Calculated properties

We ran PBEsol on the tungsten molybdenum chromium nitride W2Mo5CrN8 (Pm, No. 6) and found that its unit cell volume (Z = 1) is 154.8 Å³ and its volume per atom is 9.673 Å³. We ran r2SCAN+rVV10 on the yttrium bismuth indium sulfide YBiIn2S6 (Pmn21, No. 31) and found that its unit cell volume is 465.2 Å³, its number of formula units Z is 2 and its volume per atom is 23.26 Å³. We ran PBEsol on PtCuAsS2 (Cmc21) and found that its unit-cell volume (Z = 4) is 342.8 Å³ and its volume per atom is 17.14 Å³. We ran r2SCAN on the calcium zinc oxide CaZnO2 (P3121, No. 152) and found that its volume of the unit cell is 164.9 Å³, its number of atoms in the cell is 12 and its volume per atom is 13.74 Å³. When HfTaCAs (P63mc, No. 186) is calculated with r2SCAN, the unit cell volume is 119.0 Å³ and the number of atoms in the cell is 8. When intermetallic Ru3Ni2 (R-3m, No. 166) is calculated with r2SCAN, the unit cell volume (hexagonal axes, Z = 3) is 188.7 Å³. When the titanium niobium oxide TiNbO4 (Cmmm, No. 65) is calculated with CHGNet 0.3.0 (machine-learned potential), the unit cell volume is 138.0 Å³ and the number of formula units Z is 2. We ran PET-MAD-S 1.6+D3(BJ) (machine-learned potential) on kesterite Cu2ZnSiS4 (I-4, No. 82) and found that its unit cell volume (16 atoms) is 281.8 Å³ and its volume per atom is 17.61 Å³. When PbFe2V2O8F2 (C2/m, No. 12) is calculated with r2SCAN+U, the unit cell volume is 400.2 Å³ and the number of atoms in the cell is 30. When the barium calcium rhodium oxide Ba3CaRh2O8 (P-3m1, No. 164) is calculated with MACE-MPA-0 (machine-learned potential), the cell volume is 243.2 Å³ and the number of formula units Z is 1. When the mercury zinc selenide Hg4ZnSe5 (R3m, No. 160) is calculated with PBEsol, the unit cell volume (hexagonal axes) is 829.4 Å³, the number of atoms in the cell is 30 and the volume per atom is 27.65 Å³. We ran PBE on wurtzite GaP (P63mc) and found that its conventional cell volume (Z = 2) is 83.36 Å³ and its volume per atom is 20.84 Å³.